DFT results

DFT (PBE) run on YHF2 in P4/mmm finished: cell volume = 81.69 Å³, number of atoms in the cell = 4, volume per atom = 20.42 Å³
PET-OMat-S (machine-learned potential) run on Ca3NiCu in P21/m finished: unit cell volume = 253.7 Å³, number of formula units Z = 2
PBEsol+D3 run on Al₂S₃ in R-3c, rhombohedral finished: unit cell volume (hexagonal axes, Z = 6) = 506.2 Å³
rVV10 run on Pb₅SnSe₈ in C2/m, monoclinic finished: cell volume V = 860.9 Å³, number of atoms in the cell = 28
PET-OMat-S (machine-learned potential) run on fluorite-type Al2Pt in Fm-3m finished: volume of the unit cell = 211.5 Å³, number of formula units Z = 4
PET-MAD-S 1.6 (machine-learned potential) run on Al₂SrPo₄ in I422, tetragonal finished: unit cell volume = 508.1 Å³, number of formula units Z = 2, volume per atom = 36.29 Å³
MS0 run on RbBr in R3m finished: volume of the unit cell (hexagonal axes) = 505.5 Å³, number of atoms in the cell = 12
r2SCAN+rVV10 run on Al₄Ni₂Co in R-3m, rhombohedral finished: conventional cell volume (hexagonal axes, 21 atoms) = 267.6 Å³
PET-OMat-S (machine-learned potential) run on Si8C7Ge in Pm finished: unit cell volume (Z = 1) = 184.7 Å³
r2SCAN+rVV10 run on AgY₄Se₃ in Cmmm, orthorhombic finished: conventional cell volume = 388.3 Å³, number of formula units Z = 2, volume per atom = 24.27 Å³
r2SCAN+rVV10 run on NaGe2HO in P-3m1 finished: volume of the conventional unit cell (10 atoms) = 168.8 Å³, volume per atom = 16.88 Å³
DFT (PBEsol) run on Na2InGaSe4 in Amm2 finished: unit-cell volume (16 atoms) = 453.1 Å³, volume per atom = 28.32 Å³
r2SCAN meta-GGA run on Li3MgSiN3 in Pbca finished: unit cell volume = 618.2 Å³, number of formula units Z = 8
PET-OMAD-S (machine-learned potential) run on Cu4Ge in P4/nbm (remark: doubtful: it relaxed to a cell whose proportions differ from the given one's by over 8%) finished: cell volume (10 atoms) = 132.1 Å³
DFT (PBEsol) run on TiRu₂Nb in Fm-3m, cubic finished: cell volume V (16 atoms) = 237.2 Å³, volume per atom = 14.82 Å³
r2SCAN meta-GGA run on Mo₃NbCN₃ in P3m1, trigonal finished: cell volume (8 atoms) = 83.10 Å³
r2SCAN meta-GGA run on BiZnTi₂ in P4/mmm, tetragonal finished: volume of the unit cell (Z = 1) = 75.20 Å³, volume per atom = 18.80 Å³
HSE06+D3 run on C₁₄H₁₈Cu₂Cl₄N₂ in C2/m, monoclinic finished: unit-cell volume (Z = 2) = 894.1 Å³
PBE0+SOC run on PbHgS₂ in P-4m2, tetragonal finished: volume of the conventional unit cell = 121.3 Å³, number of formula units Z = 1
vdW-DF-C09 run on PtHfSe₄ in P2/m, monoclinic finished: unit cell volume = 136.2 Å³, number of formula units Z = 1, volume per atom = 22.70 Å³
r2SCAN meta-GGA run on Y5I in P-3m1 finished: unit cell volume = 198.7 Å³, number of atoms in the cell = 6
r2SCAN+U run on Mn₂₄Si₈O₃₂BrF₁₅ in P1, triclinic finished: volume of the conventional unit cell = 980.8 Å³, number of formula units Z = 1
r2SCAN meta-GGA run on Zr₃₁SbO₆₄ in I-4m2, tetragonal finished: conventional cell volume = 4355 Å³, number of atoms in the cell = 384, volume per atom = 11.34 Å³
r2SCAN meta-GGA run on Zn₆SnS₇ in R3m, rhombohedral finished: volume of the conventional unit cell (hexagonal axes, Z = 3) = 881.6 Å³
DFT (PBEsol) run on 3C-GaP finished: cell volume V = 160.7 Å³, number of atoms in the cell = 8
PET-OMat-S (machine-learned potential) run on TlLiK₂I₄ in P2/m, monoclinic finished: volume of the unit cell = 333.6 Å³, number of formula units Z = 1
DFT (PBEsol) run on Sn₂ZrSc₃ in P-4m2, tetragonal finished: conventional cell volume (Z = 1) = 137.5 Å³
SevenNet-l3i5 (machine-learned potential) run on MoO₂ in Fm-3m, cubic finished: unit cell volume (12 atoms) = 129.7 Å³
DFT (PBEsol) run on Pt₆CaB₂ in P6/mmm, hexagonal finished: cell volume = 145.0 Å³, number of formula units Z = 1
AM05 run on rutile-type MnF₂ finished: volume of the unit cell = 78.48 Å³, number of atoms in the cell = 6
r2SCAN meta-GGA run on Sc₃CO₂ in Immm, orthorhombic finished: cell volume V (Z = 2) = 138.6 Å³
r2SCAN meta-GGA run on GaAu₁₄Pd in Amm2, orthorhombic finished: unit cell volume = 552.0 Å³, number of formula units Z = 2